Task: estimate the MS1 result for MgAu3 in I4/mmm.
Answer: volume of the conventional unit cell 134.0 Å³ and number of atoms in the cell 8

Q: What does MS2 give for A15 Mo3Si in Pm-3n?
A: The volume of the conventional unit cell (Z = 2) is 115.8 Å³ and the volume per atom is 14.47 Å³.

Task: estimate the PBEsol result for NaBiS2 in R-3m.
Answer: unit cell volume (hexagonal axes, Z = 3) 281.4 Å³

Q: What does PBEsol give for Al7AsSb6 in I-4m2?
A: The unit-cell volume is 789.9 Å³ and the number of atoms in the cell is 28.

Q: What does PBE give for TaNiSi in F-43m?
A: The volume of the unit cell (12 atoms) is 182.4 Å³.

Task: estimate the HISS result for Sr2CaPd3Si6 in C2/m.
Answer: volume of the unit cell (24 atoms) 484.7 Å³

Task: estimate the r2SCAN result for PbCd2Th in P4/mmm.
Answer: cell volume V 106.7 Å³ and number of atoms in the cell 4

Q: What does r2SCAN give for Mg6SSe2Te3 in Pm?
A: The volume of the conventional unit cell (12 atoms) is 348.9 Å³.

Task: estimate the PBEsol result for Cu2PtCo in P4mm.
Answer: conventional cell volume (4 atoms) 48.63 Å³

Task: estimate the PBEsol result for In2Au2Cu in P-3m1.
Answer: unit cell volume 96.42 Å³ and number of formula units Z 1

Task: estimate the r2SCAN+rVV10 result for Zn2InPSe2 in Imm2.
Answer: unit-cell volume (Z = 2) 282.1 Å³

Q: What does r2SCAN give for PtB in P-3m1?
A: The conventional cell volume (4 atoms) is 46.46 Å³ and the volume per atom is 11.62 Å³.

Task: estimate the MACE-MPA-0 (machine-learned potential) result for AlGa2Sc2N5 in R3m.
Answer: unit-cell volume (hexagonal axes) 305.4 Å³ and number of formula units Z 3

Q: What does PET-OMat-S (machine-learned potential) give for Cd3STe2 in P3m1?
A: The unit cell volume is 196.7 Å³, the number of formula units Z is 1 and the volume per atom is 32.78 Å³.

Q: What does PBEsol give for ULi2F8 in I4/mmm?
A: The unit cell volume is 273.1 Å³ and the number of formula units Z is 2.

Task: estimate the r2SCAN result for TiCo2Ge in F-43m.
Answer: cell volume (Z = 4) 207.2 Å³

Q: What does PBE give for BeTc2B in Amm2?
A: The unit cell volume is 82.40 Å³ and the number of atoms in the cell is 8.

Task: estimate the SevenNet-l3i5 (machine-learned potential) result for MgZnO2 in Pmn21.
Answer: cell volume V 98.63 Å³ and number of formula units Z 2

Q: What does rev-vdW-DF2 give for TaHfS2Se2 in P2/m?
A: The unit cell volume (Z = 1) is 130.7 Å³.

Q: What does GFN1-xTB (tight binding) give for Al4GaAs4Sb in I-4m2?
A: The unit cell volume is 457.2 Å³ and the number of atoms in the cell is 20.

Q: What does PBE give for TaHf6Si7 in C2/m?
A: The unit cell volume is 527.8 Å³ and the number of atoms in the cell is 28.

Task: estimate the r2SCAN result for Sc3SeS3 in Cc.
Answer: unit cell volume 578.8 Å³ and number of formula units Z 4

Task: estimate the r2SCAN+U result for MnCa2TeO6 in Fm-3m.
Answer: unit cell volume (Z = 4) 500.0 Å³ and volume per atom 12.50 Å³

Task: estimate the r2SCANh result for InMg2CuSe4 in Cm.
Answer: conventional cell volume 406.1 Å³, number of atoms in the cell 16 and volume per atom 25.38 Å³